First-principles data

Sb0.15Se0.51S0.34 glass by r2SCAN+rVV10 (remark: a learned potential made the glass) -> static dielectric constant ε0 14.3
Si0.56Ca0.44O1.56 glass by r²SCAN (remark: a learned potential made the glass) -> static dielectric constant ε0 7.508